Simulation summary

According to HSE06, Pb3SnSe3Te (space group R3m) has a heat of formation of -0.51 eV per atom.

According to r2SCAN+rVV10, monoclinic SbP$_5$O$_{15}$ (space group P2$_1$/m, monoclinic) has an energy above the hull (EAH) of 96 meV/atom, a cohesive energy of 5.02 eV per atom, a ρ$_{calc}$ of 3.17 g/cc and a formation enthalpy with spin-orbit coupling of -2.007 eV per atom.

According to r2SCAN+rVV10, SiO$_2$(100) [P4$_1$2$_1$2] on Ba$_2$BiSbO$_6$(11-20) has a smallest cross-interface atomic separation of 1.61 angstrom.

According to r²SCAN, hexagonal HfMn$_6$GaGe$_5$ (space group P6mm, hexagonal) has a total DOS at the Fermi energy calculated with SOC of 0.31 per eV per atom.